First-principles data

* FeSbF4 [C2/m]: r2SCAN+U m_e* (DOS) 2.2 m_e, conduction band effective density of states N_c at 300 K 8.4e+19 per cm³, energy distance to the next-lowest conduction band with the same spin orientation 2.22 eV, m_h 0.31 m_e, density-of-states mass m_d* for holes 2.6 m_e, hole effective density of states (Nv) at 300 K 1.1e+20 per cm³
* YPtAs [P6_3/mmc]: DFT (r2SCAN) pressure coefficient of the highest-frequency mode 3.2 cm-1/GPa, mode Grüneisen parameter γ of the highest optical phonon 1.68, minimum mode Grüneisen parameter for frequencies at or above 50 cm-1 1.4, K_0 114 GPa
* Tl2AtBr [R-3m]: r2SCAN+rVV10 size of the Br NMR quadrupolar coupling C_Q 18.9 MHz, highest Br NQR frequency 9.45 MHz
* Ni2ZnGa [Fm-3m]: DFT (r2SCAN) partial DOS of Ni 3d states at E_F per eV and Ni atom 0.65, partial DOS of Zn 3d states at E_F per eV and Zn atom 0.013, partial DOS of Ga 4s states at E_F per eV and Ga atom 0.054, partial DOS of Ga 4p states at E_F per eV and Ga atom 0.39
* Ca2Ru2As2N [C2/m]: DFT (r2SCAN) unscreened Drude plasma energy 2.94 eV, minimum unscreened ħω_p over polarizations 1.51 eV, lowest plasmon frequency 17.45 eV, −ε_1/ε_2 at 633 nm 0.03, total solar absorptance of an opaque surface 51 %, daylight transmittance of a 10 nm film 33 %
* C14H32MgN10O16 [P-1]: hybrid DFT (HSE06) calculated E_g 3.32 eV
* CrCoH [Pmma]: DFT (r2SCAN) L* value 82, a* 0.00, CIELAB b* (+ yellow, − blue) -2, chroma C* 2
* SrNbIr [P4/nmm]: DFT (r2SCAN) average Bader charge of Sr 1.29 e, average Bader charge of Nb 1.08 e, average Bader charge of Ir -2.37 e